Simulation summary

## C3EuNa3O9 in #40
r²SCAN results
total magnetic moment: 6.00 μB per formula unit

## CrPdS4 in #10
vdW-DF-cx results
remark: another spin order may be lower
total magnetic moment: 2.33 μB per formula unit

## Ca2CdN2 in I4/mmm
optB86b-vdW results
total magnetic moment: 0.00 μB per formula unit

## CuO3Sn2 in #11
r2SCAN+rVV10 results
total magnetic moment: 0.00 μB per formula unit

## BiFO3Te in #4
r2SCAN+D4 results
total magnetic moment: 0.00 μB per formula unit

## Al3NiRu2U3 in #189
vdW-DF-cx+SOC results
remark: other calculations of this phase find no net moment
total magnetic moment: 3.57 μB per formula unit

## MoZn2Cu in I4/mmm
PBEsol results
remark: another spin order may be lower
total magnetic moment: 0.77 μB per formula unit

## AsGaSZn in #31
r²SCAN results
total magnetic moment: 0.00 μB per formula unit